First-principles data

BaNi3 (R-3m) by WC -> density of states within about 0.4 eV of the Fermi level 1.160 states/eV per atom
TiMo3Si2C6 (P3m1) by DFT (LDA) -> density of states within about 0.4 eV of the Fermi level 0.438 states/eV per atom
trigonal Al3Ga5N7Sb (P3m1) by DFT (LDA) -> density of states within about 0.4 eV of the Fermi level 0.077 states/eV per atom
hexagonal B2Nb by rVV10 -> density of states within about 0.4 eV of the Fermi level 0.349 states/eV per atom
Nb4VN5 (P-6m2), neutral N vacancy (site 1 of 3), 40-atom cell by DFT-HSE06 -> density of states within about 0.4 eV of the Fermi level 0.141 states/eV per atom
tetragonal Ca2Pt4Sn3Zn (P-4m2), neutral native Zn interstitial (Zn_i), 30 atoms per supercell by SG4 -> density of states within about 0.4 eV of the Fermi level 0.457 states/eV per atom
hexagonal Cu3NiPtSc3 (P-62c) by OFR2 -> density of states within about 0.4 eV of the Fermi level 0.704 states/eV per atom
cubic OSc3Zr (Pm-3m) by WC -> density of states within about 0.4 eV of the Fermi level 1.267 states/eV per atom
VSn3S8 (R-3m), Sb substituting for S (next to 3 Sn), 1 in 16 by DFT-PBEsol -> density of states within about 0.4 eV of the Fermi level 0.326 states/eV per atom, net spin moment of the cell 0.000 μB, largest spin moment on one atom 0.000 μB
Cu2GeSe3 (P31m), neutral Ge vacancy, 36-atom cell by DFT-r2SCAN -> density of states within about 0.4 eV of the Fermi level 0.415 states/eV per atom
monoclinic AsS3Se2Zr4 (C2/m) by DFT-PBEsol -> density of states within about 0.4 eV of the Fermi level 0.398 states/eV per atom, energy of mixing from Zr4AsSe5 and Zr4AsS5 in the C2/m structure -14.46 meV/atom
ε-Fe, substitutional Al dopant (AlFe), 1/36 substitution by DFT-PBEsol (remark: doubtful) -> density of states within about 0.4 eV of the Fermi level 1.209 states/eV per atom, spin polarisation near the Fermi level 0.78 %, largest spin moment on one atom 0.985 μB
orthorhombic AuCl2 (Cmce) by vdW-DF3-opt2 -> density of states within about 0.4 eV of the Fermi level 0.510 states/eV per atom
Ti2ZnSn (I4/mmm), Zr substituting for Ti, 1 in 18 by TM -> density of states within about 0.4 eV of the Fermi level 0.783 states/eV per atom
monoclinic Al6CoCu5 (C2/m) by DFT-PBEsol -> density of states within about 0.4 eV of the Fermi level 0.240 states/eV per atom, highest zone-centre vibration of the computed cell 343.9 cm⁻¹
tetragonal Ga3PtSr (I4mm) by rev-vdW-DF2 -> density of states within about 0.4 eV of the Fermi level 0.428 states/eV per atom